DFT results

| crystal | symmetry | case | method | remark | binding energy (positive if they attract) (Mg_Hf(0) + Sc_Hf(-1) → Mg_Hf–Sc_Hf(-1)) [eV] |
|---|---|---|---|---|---|
| HfO2 | Pca21 | Mg on Hf's site next to Sc on Hf's site | r2SCAN | the host may rearrange around Mg_Hf(0) | 0.77 |